HSE run on LuAsO4 in I41/a finished: cell volume (24 atoms) = 270.2 Å³, volume per atom = 11.26 Å³
GGA-PBE run on CaSc5Al2 in Amm2, orthorhombic finished: cell volume = 367.0 Å³, number of atoms in the cell = 16, volume per atom = 22.94 Å³
SCC-DFTB (tight binding) run on bcc silver finished: cell volume (2 atoms) = 38.55 Å³
GFN1-xTB (tight binding) run on Ga2AsP in Cm, monoclinic finished: cell volume = 556.4 Å³, number of formula units Z = 6, volume per atom = 23.18 Å³
MACE-MPA-0 (machine-learned potential) run on KNaCu2Se2 in P-3m1 finished: cell volume = 139.6 Å³, number of formula units Z = 1, volume per atom = 23.26 Å³
MACE-MPA-0 (machine-learned potential) run on YLuO3 in R-3c, rhombohedral finished: cell volume (hexagonal axes) = 422.9 Å³, number of atoms in the cell = 30
r2SCAN+rVV10 run on CuWNO6 in P2_1/c, monoclinic finished: cell volume (72 atoms) = 811.4 Å³
rev-vdW-DF2 run on Ca2La2GaBr5 in C2/m finished: cell volume = 656.8 Å³, number of formula units Z = 2, volume per atom = 32.84 Å³
GGA-PBEsol run on CuGa3Ge in P3_121, trigonal finished: cell volume (15 atoms) = 248.7 Å³, volume per atom = 16.58 Å³
r2SCAN+U run on Mo2O3(PO4)2 in C2/m, monoclinic finished: cell volume = 393.3 Å³, number of atoms in the cell = 30
AFQMC run on zinc-blende GaSb in F-43m finished: cell volume (Z = 4) = 224.9 Å³
rev-vdW-DF2 run on TiV2S6 in P-31m, trigonal finished: cell volume = 156.0 Å³, number of atoms in the cell = 9
r²SCAN run on BiGa2N3 in P3m1, trigonal finished: cell volume (Z = 1) = 84.38 Å³
r²SCAN run on MgPd2Si in Fm-3m, cubic finished: cell volume = 229.6 Å³, number of atoms in the cell = 16
r²SCAN run on wurtzite indium nitride finished: cell volume (4 atoms) = 62.56 Å³
r2SCAN+rVV10 run on K2CdU2Se6 in C2/m, monoclinic finished: cell volume (22 atoms) = 679.4 Å³
GGA-PBEsol run on Zr3Co4Ge4 in Immm, orthorhombic finished: cell volume (22 atoms) = 319.5 Å³, volume per atom = 14.52 Å³
PET-MAD-S 1.6 (machine-learned potential) run on Ba2CN2BrI in P1 finished: cell volume (Z = 1) = 204.0 Å³
r²SCAN run on YPtGeSi in Cmcm, orthorhombic finished: cell volume = 300.6 Å³, number of atoms in the cell = 16, volume per atom = 18.79 Å³
r2SCAN+D3(BJ) run on GeBiSe3 in R-3 finished: cell volume (hexagonal axes) = 833.2 Å³, number of atoms in the cell = 30
MACE-MPA-0 (machine-learned potential) run on Gd3CuAg2O6 in C2/m finished: cell volume = 415.1 Å³, number of formula units Z = 2
r²SCAN run on AgAlCr4Se8 in F-43m, cubic finished: cell volume (Z = 4) = 1204 Å³
r2SCAN+rVV10 run on Au2InTe4 in I4_1/amd, tetragonal finished: cell volume = 867.4 Å³, number of formula units Z = 4
r2SCAN+rVV10 run on Ba3PbPo3Te in Pm-3m, cubic finished: cell volume (8 atoms) = 343.6 Å³